Hf6NiBi2 (P-62m) by r²SCAN → ratio of absorption cross-section to particle volume for a small sphere suspended in water at wavelengths of 400 to 700 nm 14 μm²/μm³, ratio of absorption cross-section to particle volume for a small sphere suspended in water at wavelengths of 700 to 1350 nm 4.5 μm²/μm³
Cu2ZnGeTe2S2 (C2) by r²SCAN → ratio of bulk modulus to shear modulus 2.14, speed of longitudinal sound waves 4.46 km/s, vt 2.39 km/s, average sound velocity 2.67 km/s, θ_Debye 282 K, κL,min 0.65 W m⁻¹ K⁻¹
calciotantite (CaTa4O11), (11-20) surface, terminated by 2 O over half a plane of O, 2 Ta, 2 O, Ta and 2 O by r²SCAN → perpendicular relaxation of the outermost oxygen atoms away from the slab's central plane -0.06 Å
Sc3Cu2ZnN (Fd-3m) by PBEsol → V/N 14.4 Å3/atom
Na2Mn(SeO4)2·2H2O (P21/c) by r2SCAN+U → electron occupation of the 3d subshell per manganese atom 5.1, occupied Mn 3d band centre relative to the VBM -1.98 eV, electron occupation of the 1s subshell per hydrogen atom 0.4, occupied H 1s band centre relative to the VBM -7.96 eV, electron occupation of the 4p subshell per selenium atom 1.4, occupied Se 4p band centre relative to the VBM -6.50 eV
1T-RhTe2 by r2SCAN+rVV10 → imaginary part of the interband dielectric function at 3 eV 12, imaginary part of the interband dielectric function at 5 eV 4.8
CaZnCl4 (I41/a) by r²SCAN → effective hole mass parallel to the ab plane 2.9 m_0, hole effective mass along c 19 m_0
FrUI6 (C2) by r2SCAN+U → principal EFG component Vzz at the Fr site 6.45 ×10²¹ V/m², Fr-site field-gradient asymmetry parameter 0.09
Ni4TiS4 (I-42m) by HSE06 → theoretical bandgap energy 1.09 eV
La2RhAg (P21/m) by r²SCAN → imaginary part of the interband dielectric function at 3 eV 12, imaginary part of the interband dielectric function at 5 eV 6.4
GeI2 (R-3m), two-dimensional (2D) nanosheet, thickness of 3 layers by r²SCAN → surface IP 5.93 eV
Ti2Ta3Mo4 (I4/mmm), (103) surface by r²SCAN → surface energy 2.71 J/m²
Ag2PbNpCl8 (P-1) by r2SCAN+U → principal EFG component Vzz at the Ag site -7.63 ×10²¹ V/m², Ag-site field-gradient asymmetry parameter 0.71, principal EFG component Vzz at the Pb site -21.9 ×10²¹ V/m², Pb-site field-gradient asymmetry parameter 0.72
Ba2MgS2Br2 (I4/mmm) by r2SCAN+rVV10 → theoretical minimum direct band gap 3.31 eV
Im-3m W(110)/Pnma SrCO3(001) contact by r2SCAN+rVV10 with HSE06 band edges (remark: this method failed a lab check: a barrier's change between two metals on one substrate) → Schottky barrier Φn 2.50 eV, Schottky barrier Φp 3.90 eV
ScAuAl (Pnma) by r²SCAN → stiffness matrix element C44 75.3 GPa, stiffness matrix element C55 43.2 GPa, stiffness matrix element C66 45.4 GPa